Within r2SCAN, Ta$_{3}$Ga intermetallic (Cmcm) is found to have an ω$_{p}$ of 2.76 eV, an rms band velocity at the Fermi level of 3.62 ×10⁵ m/s, a λ × ρ$_{0}$ of 24.7 ×10⁻¹⁶ Ω m², a smallest intraband plasma frequency of 2.52 eV, a highest plasma frequency ω$_{p}$ in any direction of 2.92 eV and a product of resistivity and electron mean free path along the most favourable axis of 21.9 ×10⁻¹⁶ Ω m².
Within r2SCAN, Y$_{2}$Pd$_{4}$ZnGa$_{3}$ intermetallic (P-4m2) is found to have an ω$_{p}$ of 4.73 eV, an rms band velocity at the Fermi level of 5.68 ×10⁵ m/s, a λ × ρ$_{0}$ of 13.1 ×10⁻¹⁶ Ω m², a smallest intraband plasma frequency of 3.81 eV, a highest plasma frequency ω$_{p}$ in any direction of 5.13 eV and a product of resistivity and electron mean free path along the most favourable axis of 10.9 ×10⁻¹⁶ Ω m².
Sc$_{3}$Pd$_{3}$Zn$_{2}$ intermetallic (P6$_{3}$/mcm) was studied in r2SCAN, where its ω$_{p}$ equals 3.27 eV, its rms band velocity at the Fermi level equals 2.90 ×10⁵ m/s, its λ × ρ$_{0}$ equals 14.8 ×10⁻¹⁶ Ω m², its smallest intraband plasma frequency equals 3.06 eV, its highest plasma frequency ω$_{p}$ in any direction equals 3.65 eV and its product of resistivity and electron mean free path along the most favourable axis equals 11.5 ×10⁻¹⁶ Ω m².
Yb$_{2}$SnGe$_{2}$ (ytterbium tin germanide) (P4/mbm) was studied in r2SCAN, where its ω$_{p}$ equals 2.86 eV, its rms band velocity at the Fermi level equals 3.19 ×10⁵ m/s, its λ × ρ$_{0}$ equals 20.6 ×10⁻¹⁶ Ω m², its smallest intraband plasma frequency equals 2.44 eV, its highest plasma frequency ω$_{p}$ in any direction equals 3.05 eV and its product of resistivity and electron mean free path along the most favourable axis equals 19.1 ×10⁻¹⁶ Ω m².
La$_{2}$NiCu intermetallic (Amm2) was studied in r2SCAN, where its ω$_{p}$ equals 3.87 eV, its rms band velocity at the Fermi level equals 3.74 ×10⁵ m/s, its λ × ρ$_{0}$ equals 13.2 ×10⁻¹⁶ Ω m², its smallest intraband plasma frequency equals 3.41 eV, its highest plasma frequency ω$_{p}$ in any direction equals 4.40 eV and its product of resistivity and electron mean free path along the most favourable axis equals 10.2 ×10⁻¹⁶ Ω m².
YAu$_{5}$Al$_{2}$ intermetallic (Immm) was studied in r2SCAN, where its ω$_{p}$ equals 5.13 eV, its rms band velocity at the Fermi level equals 7.58 ×10⁵ m/s, its λ × ρ$_{0}$ equals 14.9 ×10⁻¹⁶ Ω m², its smallest intraband plasma frequency equals 4.24 eV, its highest plasma frequency ω$_{p}$ in any direction equals 5.54 eV and its product of resistivity and electron mean free path along the most favourable axis equals 13.1 ×10⁻¹⁶ Ω m².
La$_{2}$PdAuGe$_{2}$ (lanthanum palladium gold germanide) (P-6m2) was studied in r2SCAN, where its ω$_{p}$ equals 3.08 eV, its rms band velocity at the Fermi level equals 5.15 ×10⁵ m/s, its λ × ρ$_{0}$ equals 28.4 ×10⁻¹⁶ Ω m², its smallest intraband plasma frequency equals 0.84 eV, its highest plasma frequency ω$_{p}$ in any direction equals 3.72 eV and its product of resistivity and electron mean free path along the most favourable axis equals 19.5 ×10⁻¹⁶ Ω m².
Y$_{2}$PdZn$_{3}$Al$_{4}$ intermetallic (P-4m2) was studied in r2SCAN, where its ω$_{p}$ equals 5.03 eV, its rms band velocity at the Fermi level equals 6.68 ×10⁵ m/s, its λ × ρ$_{0}$ equals 14.0 ×10⁻¹⁶ Ω m², its smallest intraband plasma frequency equals 4.92 eV, its highest plasma frequency ω$_{p}$ in any direction equals 5.09 eV and its product of resistivity and electron mean free path along the most favourable axis equals 13.7 ×10⁻¹⁶ Ω m².
NbPdPt$_{2}$ intermetallic (Pmmn) was studied in r2SCAN, where its ω$_{p}$ equals 4.13 eV, its rms band velocity at the Fermi level equals 4.72 ×10⁵ m/s, its λ × ρ$_{0}$ equals 15.0 ×10⁻¹⁶ Ω m², its smallest intraband plasma frequency equals 2.94 eV, its highest plasma frequency ω$_{p}$ in any direction equals 4.87 eV and its product of resistivity and electron mean free path along the most favourable axis equals 11.1 ×10⁻¹⁶ Ω m².
Pd$_{3}$In$_{2}$Sb (palladium indium antimonide) (Cmcm) was studied in r2SCAN, where its ω$_{p}$ equals 5.34 eV, its rms band velocity at the Fermi level equals 7.27 ×10⁵ m/s, its λ × ρ$_{0}$ equals 13.8 ×10⁻¹⁶ Ω m², its smallest intraband plasma frequency equals 4.77 eV, its highest plasma frequency ω$_{p}$ in any direction equals 5.64 eV and its product of resistivity and electron mean free path along the most favourable axis equals 12.6 ×10⁻¹⁶ Ω m².
Within r2SCAN, Zr4Mn2In5 (P2/m) is found to have an ω$_{p}$ of 2.98 eV, an rms band velocity at the Fermi level of 3.81 ×10⁵ m/s, a λ × ρ$_{0}$ of 23.0 ×10⁻¹⁶ Ω m², a smallest intraband plasma frequency of 1.98 eV, a highest plasma frequency ω$_{p}$ in any direction of 4.10 eV and a product of resistivity and electron mean free path along the most favourable axis of 13.2 ×10⁻¹⁶ Ω m².
BaSr$_{12}$ intermetallic (I4/m) was studied in r2SCAN, where its ω$_{p}$ equals 2.64 eV, its rms band velocity at the Fermi level equals 4.64 ×10⁵ m/s, its λ × ρ$_{0}$ equals 34.5 ×10⁻¹⁶ Ω m², its smallest intraband plasma frequency equals 2.60 eV, its highest plasma frequency ω$_{p}$ in any direction equals 2.70 eV and its product of resistivity and electron mean free path along the most favourable axis equals 33.7 ×10⁻¹⁶ Ω m².
Ca$_{3}$AgO$_{4}$ (calcium silver oxide) (Pm-3m) was studied in r2SCAN, where its ω$_{p}$ equals 3.28 eV, its rms band velocity at the Fermi level equals 5.81 ×10⁵ m/s and its λ × ρ$_{0}$ equals 26.7 ×10⁻¹⁶ Ω m².
Within r2SCAN, TaNb2Mo2 (Cmcm) is found to have an ω$_{p}$ of 6.75 eV, an rms band velocity at the Fermi level of 6.21 ×10⁵ m/s, a λ × ρ$_{0}$ of 7.41 ×10⁻¹⁶ Ω m², a smallest intraband plasma frequency of 5.75 eV, a highest plasma frequency ω$_{p}$ in any direction of 7.58 eV and a product of resistivity and electron mean free path along the most favourable axis of 6.00 ×10⁻¹⁶ Ω m².
Hf$_{6}$IrGa$_{2}$ intermetallic (P-62m) was studied in r2SCAN, where its ω$_{p}$ equals 3.79 eV, its rms band velocity at the Fermi level equals 3.31 ×10⁵ m/s, its λ × ρ$_{0}$ equals 12.7 ×10⁻¹⁶ Ω m², its smallest intraband plasma frequency equals 2.32 eV, its highest plasma frequency ω$_{p}$ in any direction equals 5.69 eV and its product of resistivity and electron mean free path along the most favourable axis equals 6.54 ×10⁻¹⁶ Ω m².
TbCo3B2 (P6/mmm) was studied in r2SCAN, where its ω$_{p}$ equals 3.04 eV, its rms band velocity at the Fermi level equals 3.31 ×10⁵ m/s, its λ × ρ$_{0}$ equals 19.6 ×10⁻¹⁶ Ω m², its smallest intraband plasma frequency equals 2.04 eV, its highest plasma frequency ω$_{p}$ in any direction equals 4.40 eV and its product of resistivity and electron mean free path along the most favourable axis equals 9.66 ×10⁻¹⁶ Ω m².
Within r2SCAN, Pd$_{4}$SbAs (Cmc2$_{1}$) is found to have an ω$_{p}$ of 3.29 eV, an rms band velocity at the Fermi level of 5.14 ×10⁵ m/s, a λ × ρ$_{0}$ of 24.2 ×10⁻¹⁶ Ω m², a smallest intraband plasma frequency of 3.25 eV, a highest plasma frequency ω$_{p}$ in any direction of 3.33 eV and a product of resistivity and electron mean free path along the most favourable axis of 23.4 ×10⁻¹⁶ Ω m².
Within r2SCAN, MnP-type PdGe (Pnma) is found to have an ω$_{p}$ of 5.16 eV, an rms band velocity at the Fermi level of 8.04 ×10⁵ m/s, a λ × ρ$_{0}$ of 15.3 ×10⁻¹⁶ Ω m², a smallest intraband plasma frequency of 4.67 eV, a highest plasma frequency ω$_{p}$ in any direction of 5.46 eV and a product of resistivity and electron mean free path along the most favourable axis of 13.1 ×10⁻¹⁶ Ω m².
AcCoC$_{2}$ (actinium cobalt carbide) (Amm2) was studied in r2SCAN, where its ω$_{p}$ equals 1.26 eV, its rms band velocity at the Fermi level equals 1.71 ×10⁵ m/s, its λ × ρ$_{0}$ equals 56.6 ×10⁻¹⁶ Ω m², its smallest intraband plasma frequency equals 1.21 eV, its highest plasma frequency ω$_{p}$ in any direction equals 1.31 eV and its product of resistivity and electron mean free path along the most favourable axis equals 53.3 ×10⁻¹⁶ Ω m².
Ti3PtN (Cmcm) was studied in r2SCAN, where its ω$_{p}$ equals 3.22 eV, its rms band velocity at the Fermi level equals 2.83 ×10⁵ m/s, its λ × ρ$_{0}$ equals 14.7 ×10⁻¹⁶ Ω m², its smallest intraband plasma frequency equals 2.33 eV, its highest plasma frequency ω$_{p}$ in any direction equals 3.82 eV and its product of resistivity and electron mean free path along the most favourable axis equals 11.7 ×10⁻¹⁶ Ω m².
Within r2SCAN+rVV10, Sr$_{3}$Ag$_{2}$Bi$_{4}$ intermetallic (C2/m) is found to have an ω$_{p}$ of 1.52 eV, an rms band velocity at the Fermi level of 5.37 ×10⁵ m/s, a λ × ρ$_{0}$ of 126 ×10⁻¹⁶ Ω m², a smallest intraband plasma frequency of 0.53 eV, a highest plasma frequency ω$_{p}$ in any direction of 2.28 eV and a product of resistivity and electron mean free path along the most favourable axis of 59.7 ×10⁻¹⁶ Ω m².
Within r2SCAN, Ti$_{2}$Zn$_{2}$C (titanium zinc carbide) (R-3m) is found to have an ω$_{p}$ of 3.28 eV, an rms band velocity at the Fermi level of 3.85 ×10⁵ m/s, a λ × ρ$_{0}$ of 18.8 ×10⁻¹⁶ Ω m², a smallest intraband plasma frequency of 2.46 eV, a highest plasma frequency ω$_{p}$ in any direction of 3.62 eV and a product of resistivity and electron mean free path along the most favourable axis of 16.1 ×10⁻¹⁶ Ω m².
Mg6Ir2Au (P-3m1) was studied in r2SCAN, where its ω$_{p}$ equals 4.74 eV, its rms band velocity at the Fermi level equals 6.01 ×10⁵ m/s, its λ × ρ$_{0}$ equals 15.0 ×10⁻¹⁶ Ω m², its smallest intraband plasma frequency equals 4.33 eV, its highest plasma frequency ω$_{p}$ in any direction equals 4.93 eV and its product of resistivity and electron mean free path along the most favourable axis equals 14.4 ×10⁻¹⁶ Ω m².
Within r2SCAN, BaMgIn$_{2}$ intermetallic (R-3m) is found to have an ω$_{p}$ of 3.14 eV, an rms band velocity at the Fermi level of 4.92 ×10⁵ m/s, a λ × ρ$_{0}$ of 26.6 ×10⁻¹⁶ Ω m², a smallest intraband plasma frequency of 2.80 eV, a highest plasma frequency ω$_{p}$ in any direction of 3.30 eV and a product of resistivity and electron mean free path along the most favourable axis of 25.6 ×10⁻¹⁶ Ω m².
BaCuP$_{2}$ (barium copper phosphide) (Cmcm) was studied in r2SCAN, where its ω$_{p}$ equals 4.83 eV, its rms band velocity at the Fermi level equals 8.23 ×10⁵ m/s, its λ × ρ$_{0}$ equals 18.4 ×10⁻¹⁶ Ω m², its smallest intraband plasma frequency equals 0.94 eV, its highest plasma frequency ω$_{p}$ in any direction equals 6.34 eV and its product of resistivity and electron mean free path along the most favourable axis equals 11.0 ×10⁻¹⁶ Ω m².
Within r2SCAN+rVV10, NbS2 (R-3m) is found to have an ω$_{p}$ of 4.42 eV, an rms band velocity at the Fermi level of 4.91 ×10⁵ m/s, a λ × ρ$_{0}$ of 13.1 ×10⁻¹⁶ Ω m², a smallest intraband plasma frequency of 1.36 eV, a highest plasma frequency ω$_{p}$ in any direction of 5.33 eV and a product of resistivity and electron mean free path along the most favourable axis of 9.09 ×10⁻¹⁶ Ω m².
Within r2SCAN, BaNb2F11 (Ibam) is found to have an ω$_{p}$ of 0.38 eV, an rms band velocity at the Fermi level of 1.18 ×10⁵ m/s, a λ × ρ$_{0}$ of 423 ×10⁻¹⁶ Ω m², a smallest intraband plasma frequency of 0.05 eV, a highest plasma frequency ω$_{p}$ in any direction of 0.59 eV and a product of resistivity and electron mean free path along the most favourable axis of 181 ×10⁻¹⁶ Ω m².
Within r2SCAN+rVV10, Y$_{3}$ZrBi$_{5}$ intermetallic (P6$_{3}$/mcm) is found to have an ω$_{p}$ of 3.13 eV, an rms band velocity at the Fermi level of 5.15 ×10⁵ m/s, a λ × ρ$_{0}$ of 31.1 ×10⁻¹⁶ Ω m², a smallest intraband plasma frequency of 1.91 eV, a highest plasma frequency ω$_{p}$ in any direction of 4.70 eV and a product of resistivity and electron mean free path along the most favourable axis of 16.8 ×10⁻¹⁶ Ω m².
Zr$_{6}$CuIn$_{2}$ intermetallic (P-62m) was studied in r2SCAN, where its ω$_{p}$ equals 3.64 eV, its rms band velocity at the Fermi level equals 3.35 ×10⁵ m/s, its λ × ρ$_{0}$ equals 13.3 ×10⁻¹⁶ Ω m², its smallest intraband plasma frequency equals 1.91 eV, its highest plasma frequency ω$_{p}$ in any direction equals 5.69 eV and its product of resistivity and electron mean free path along the most favourable axis equals 5.92 ×10⁻¹⁶ Ω m².
CoV$_{2}$Te$_{6}$ (cobalt vanadium telluride) (C2/m) was studied in r2SCAN+rVV10, where its ω$_{p}$ equals 1.95 eV, its rms band velocity at the Fermi level equals 2.67 ×10⁵ m/s, its λ × ρ$_{0}$ equals 40.4 ×10⁻¹⁶ Ω m², its smallest intraband plasma frequency equals 1.26 eV, its highest plasma frequency ω$_{p}$ in any direction equals 2.58 eV and its product of resistivity and electron mean free path along the most favourable axis equals 25.0 ×10⁻¹⁶ Ω m².
Within r2SCAN, Zr$_{5}$CuIn$_{4}$ intermetallic (P4/mmm) is found to have an ω$_{p}$ of 3.65 eV, an rms band velocity at the Fermi level of 4.35 ×10⁵ m/s, a λ × ρ$_{0}$ of 17.5 ×10⁻¹⁶ Ω m², a smallest intraband plasma frequency of 1.85 eV, a highest plasma frequency ω$_{p}$ in any direction of 4.27 eV and a product of resistivity and electron mean free path along the most favourable axis of 13.2 ×10⁻¹⁶ Ω m².
Within r2SCAN, Ba4RhRe2O12 (R3m) is found to have an ω$_{p}$ of 0.36 eV, an rms band velocity at the Fermi level of 0.64 ×10⁵ m/s, a λ × ρ$_{0}$ of 250 ×10⁻¹⁶ Ω m², a smallest intraband plasma frequency of 0.30 eV, a highest plasma frequency ω$_{p}$ in any direction of 0.39 eV and a product of resistivity and electron mean free path along the most favourable axis of 219 ×10⁻¹⁶ Ω m².